DFT results

We ran r2SCAN+U on Mn2O3(OH) in Pmn21 and found that its unit-cell volume is 130.6 Å³ and its number of formula units Z is 2.

We ran PET-OMat-S (machine-learned potential) on monoclinic TaSi3C2Ge2 in Pm and found that its unit cell volume (Z = 1) is 116.8 Å³.

We ran r²SCAN on rhombohedral CsZn4Sb3 in R-3c and found that its cell volume (hexagonal axes, 48 atoms) is 1349 Å³.

When cubic CaF2 in Fm-3m is calculated with GGA-PBE, the unit cell volume (12 atoms) is 166.9 Å³.

When Rb3P7 in P41 is calculated with HSE06, the volume of the unit cell (40 atoms) is 1287 Å³ and the volume per atom is 32.17 Å³.

We ran HSE06 on monoclinic La4ScSbSe2 in P2/m and found that its cell volume V is 248.4 Å³ and its number of formula units Z is 1.

When SrMg4 in I4/m is calculated with GGA-PBEsol, the unit cell volume is 273.9 Å³, the number of atoms in the cell is 10 and the volume per atom is 27.39 Å³.

When LaAg2Si2 in Fmmm is calculated with PET-OMat-S (machine-learned potential), the unit cell volume is 398.0 Å³ and the number of atoms in the cell is 20.